Calculated properties

At the DFT-HSE06 level, P on the Al site (P$_{\mathrm{Al}}$) in a-Al$_{42.86}$O$_{42.86}$N$_{14.29}$ (site average) (remark: this method failed its lab check in oxides; a learned potential made the glass; often metastable) shows an acceptor ionization energy (0/1−) of 4.42 eV and a (0/1−) CTL below the CBM of 0.15 eV.
At the DFT-r2SCAN level, a defect pair of vanadium on the Si site and a F interstitial defect in 4H-silicon carbide shows a (2+/1+) CTL above the VBM of 0.58 eV, a (1+/0) CTL above the VBM of 0.30 eV, an acceptor ionization energy (0/1−) of 1.28 eV and a (1−/2−) CTL above the VBM of 2.13 eV.
According to PBE0, a defect pair of Al on the Si site and F on the O site (Al$_{\mathrm{Si}}$–F$_{\mathrm{O}}$) in sinoite (disilicon dinitride oxide) has a (0/2−) CTL above the VBM of 5.27 eV.
According to DD-RSH-CAM, the O vacancy (V$_{\mathrm{O}}$) in Sr$_3$O$_5$C (I4/mcm) (16l site at (0.12, 0.62, 0.33)) has a (2+/0) CTL above the VBM of 4.79 eV, a (2+/0) CTL below the CBM of 3.58 eV, an acceptor ionization energy (0/1−) of 7.03 eV, a (0/1−) CTL below the CBM of 1.34 eV, a (1−/2−) CTL above the VBM of 7.79 eV and a (1−/2−) CTL below the CBM of 0.59 eV.
According to r²SCAN+rVV10 with HSE06 band edges, In on the Cd site (In$_{\mathrm{Cd}}$) in cadmium sulfide (P6$_3$mc) (site at 0 0 0, multiplicity 2, Wyckoff letter a) has a (1+/0) CTL above the VBM of 2.15 eV and a donor ionization energy (1+/0) of 0.03 eV.
At the DFT-HSE06 level, Cu vacancy in CaCu2O4 (I41/a) shows a (2+/1+) CTL above the VBM of 0.41 eV and a (2+/1+) CTL below the CBM of 1.86 eV.
According to r²SCAN+rVV10 with HSE06 band edges, a H interstitial defect (H$_{\mathrm{i}}$) in Cd$_8$Te$_7$Se (F$\bar{4}$3m) has a (1+/1−) CTL above the VBM of 1.10 eV and a (1+/1−) CTL below the CBM of 0.29 eV.
According to r²SCAN with HSE06 band edges, C on O's site in Y2WO6 (P212121) (site 4a at 0.18 0.64 0.82) (remark: further charges may be stable) has a (4+/3+) CTL above the VBM of 2.79 eV, a (4+/3+) CTL below the CBM of 2.20 eV, a (3+/2+) CTL above the VBM of 2.90 eV, a (3+/2+) CTL below the CBM of 2.09 eV, a (2+/0) CTL above the VBM of 2.91 eV and a (2+/0) CTL below the CBM of 2.08 eV.
According to DFT-HSE06, the Cu vacancy (V$_{\mathrm{Cu}}$) in BeCu$_2$SiSe$_4$ (I$\bar{4}$2m) has an acceptor ionization energy (0/1−) of 0.08 eV and a (0/1−) CTL below the CBM of 1.62 eV.
According to DD-RSH-CAM, the Br vacancy (V$_{\mathrm{Br}}$) in Ti$_2$RbBr$_9$ (P2/c) (4g site at (0.29, 0.4, 0.45)) has a (1+/0) CTL above the VBM of 1.72 eV and a donor ionization energy (1+/0) of 2.18 eV.
At the r²SCAN with HSE06 band edges level, the Ba vacancy (V$_{\mathrm{Ba}}$) in Ba$_2$CaB$_2$O$_6$ (C2/m) (remark: further charges may be stable) shows a (1−/2−) CTL above the VBM of 1.68 eV and a (1−/2−) CTL below the CBM of 4.22 eV.
At the r²SCAN with HSE06 band edges level, Al on the Sn site (Al$_{\mathrm{Sn}}$) in tin(IV) selenite (P2$_1$/c) (remark: further charges may be stable) shows an acceptor ionization energy (0/1−) of 1.20 eV and a (0/1−) CTL below the CBM of 3.75 eV.
According to DFT-HSE06, the P vacancy (V$_{\mathrm{P}}$) in monoclinic zinc diphosphide (4e site (0.38, 0.57, 0.72)) (remark: further charges may be stable) has a (1+/0) CTL above the VBM of 0.51 eV, a donor ionization energy (1+/0) of 0.93 eV, an acceptor ionization energy (0/1−) of 1.04 eV and a (0/1−) CTL below the CBM of 0.39 eV.
At the r²SCAN with HSE06 band edges level, O on the N site (O$_{\mathrm{N}}$) in CrSr$_2$N$_3$ (P$\bar{1}$) (site multiplicity 2, Wyckoff letter i, coordinates 0.4, 0.84, 0.91) (remark: further charges may be stable) shows a (1+/0) CTL above the VBM of 1.05 eV and a donor ionization energy (1+/0) of 0.90 eV.
According to PBE0, Ti on Hf's site next to Y on Hf's site in HfZrO4 (Pc) (an ordered alloy) has an acceptor ionization energy (0/1−) of 1.11 eV, a (1−/2−) CTL above the VBM of 4.33 eV and a (2−/3−) CTL above the VBM of 5.67 eV.
At the r²SCAN+rVV10 with HSE06 band edges level, Pm on the Ge site (Pm$_{\mathrm{Ge}}$) in BaGeSiS$_4$ (P2$_1$/m) (remark: 4f levels left out) shows a (1+/0) CTL above the VBM of 2.66 eV and a donor ionization energy (1+/0) of 0.74 eV.
At the DD-RSH-CAM level, the O vacancy (V$_{\mathrm{O}}$) in Ga$_3$Sr$_3$SbSi$_2$O$_{14}$ (P321) (6g site at (0.09, 0.22, 0.77)) (remark: From another starting structure this defect rearranged the whole cell, so a lower form exists, its energies are upper limits, and its levels may be wrong) shows a (2+/0) CTL above the VBM of 4.15 eV and a (2+/0) CTL below the CBM of 3.44 eV.
At the DFT-HSE06 level, the Dy vacancy (V$_{\mathrm{Dy}}$) in half-Heusler BiPdDy (remark: 4f levels left out) shows an acceptor ionization energy (0/1−) of 0.00 eV, a (0/1−) CTL below the CBM of 0.24 eV, a (1−/2−) CTL above the VBM of 0.03 eV, a (1−/2−) CTL below the CBM of 0.21 eV, a (2−/3−) CTL above the VBM of 0.08 eV and a (2−/3−) CTL below the CBM of 0.16 eV.
At the r²SCAN with HSE06 band edges level, Cr on Zr's site in Pb4ZrTi3O12 (I4mm) shows a (2+/1+) CTL above the VBM of 0.36 eV, a (2+/1+) CTL below the CBM of 2.97 eV, a (1+/0) CTL above the VBM of 0.94 eV, a donor ionization energy (1+/0) of 2.39 eV, an acceptor ionization energy (0/1−) of 1.19 eV and a (0/1−) CTL below the CBM of 2.14 eV.
According to DFT-HSE06, F on S's site in Sc2TeS2 (Immm) (remark: further charges may be stable) has a (1+/0) CTL above the VBM of 1.50 eV and a donor ionization energy (1+/0) of 0.03 eV.
At the r²SCAN+rVV10 with HSE06 band edges level, F on the S site (F$_{\mathrm{S}}$) in Ba$_6$Te$_3$SeS$_2$ (C2/m) shows a (1+/0) CTL above the VBM of 2.31 eV and a donor ionization energy (1+/0) of 0.04 eV.
At the r²SCAN with HSE06 band edges level, Mg on the Tb site (Mg$_{\mathrm{Tb}}$) in YTbRb$_2$O$_4$ (P$\bar{3}$m1) (remark: 4f levels left out) shows an acceptor ionization energy (0/1−) of 1.32 eV and a (0/1−) CTL below the CBM of 3.99 eV.
According to r²SCAN with HSE06 band edges, the B vacancy (V$_{\mathrm{B}}$) in calcite-type scandium borate has a (2+/1+) CTL above the VBM of 1.45 eV, a (2+/1+) CTL below the CBM of 4.85 eV, a (1+/2−) CTL above the VBM of 2.44 eV, a (1+/2−) CTL below the CBM of 3.86 eV, a (2−/3−) CTL above the VBM of 2.75 eV and a (2−/3−) CTL below the CBM of 3.55 eV.
At the DFT-HSE06 level, a Bi-on-Sr antisite (Bi$_{\mathrm{Sr}}$) in Bi$_2$SrO$_6$ (P$\bar{3}$1m) (remark: further charges may be stable) shows a (1+/0) CTL above the VBM of 2.72 eV and a donor ionization energy (1+/0) of 0.05 eV.
At the r²SCAN with HSE06 band edges level, the O vacancy (V$_{\mathrm{O}}$) in huanzalaite (magnesium tungstate) (4g site at (0.28, 0.39, 0.06)) (remark: further charges may be stable) shows a (2+/1+) CTL above the VBM of 3.12 eV, a (2+/1+) CTL below the CBM of 1.73 eV, a (1+/0) CTL above the VBM of 3.59 eV and a donor ionization energy (1+/0) of 1.25 eV.
According to DFT-HSE06, the Ag vacancy (V$_{\mathrm{Ag}}$) in CdCuAgSiS$_4$ (I$\bar{4}$) has an acceptor ionization energy (0/1−) of 0.15 eV and a (0/1−) CTL below the CBM of 1.97 eV.
According to PBE0, a defect pair of the Y vacancy and a H interstitial defect (V$_{\mathrm{Y}}$–H$_{\mathrm{i}}$) in cubic yttrium oxide has a (2−/4−) CTL above the VBM of 5.31 eV.
According to r²SCAN+rVV10 with HSE06 band edges, the Se vacancy (V$_{\mathrm{Se}}$) in AgLaBaSe$_2$S (Cmcm) (remark: further charges may be stable) has a (2+/1+) CTL above the VBM of 1.05 eV, a (2+/1+) CTL below the CBM of 1.26 eV, a (1+/0) CTL above the VBM of 1.45 eV and a donor ionization energy (1+/0) of 0.86 eV.
At the DFT-HSE06 level, an O interstitial (O$_{\mathrm{i}}$) in K2NiF4-type ZrBa$_2$O$_4$ (remark: further charges may be stable) shows a (0/2−) CTL above the VBM of 2.56 eV and a (0/2−) CTL below the CBM of 2.04 eV.
According to DD-RSH-CAM, F on S's site in Sc2S3 (Fddd) (site 16e at 0.37 0.12 0.12) (remark: further charges may be stable) has a (1+/0) CTL above the VBM of 2.35 eV and a donor ionization energy (1+/0) of 0.02 eV.
According to r²SCAN+rVV10 with HSE06 band edges, Na on the Sr site (Na$_{\mathrm{Sr}}$) in NaCl-type strontium selenide (remark: further charges may be stable) has an acceptor ionization energy (0/1−) of 0.39 eV and a (0/1−) CTL below the CBM of 2.67 eV.
At the r²SCAN+rVV10 with HSE06 band edges level, In vacancy in Ba4In2Te2Se5 (P4/mbm) shows a (3+/1+) CTL above the VBM of 0.12 eV, a (3+/1+) CTL below the CBM of 2.54 eV, a (1+/1−) CTL above the VBM of 0.83 eV, a (1+/1−) CTL below the CBM of 1.83 eV, a (2−/3−) CTL above the VBM of 1.54 eV and a (2−/3−) CTL below the CBM of 1.12 eV.